Crystal; Symmetry; System; Method; Remark; Energy of formation for net charge +2 with the electron chemical potential at the VBM [eV]; Energy of formation for net charge -1 with the electron chemical potential at the VBM [eV]; Energy of formation for net charge -2 with the electron chemical potential at the VBM [eV]
Sr3Al2As4; C2/c; Sr vacancy, site 8f at 0.12 0.37 0.54, in the growth that favours it most; r2SCAN+rVV10 with HSE06 band edges; further charges may be stable; 2.58; 2.33; 2.50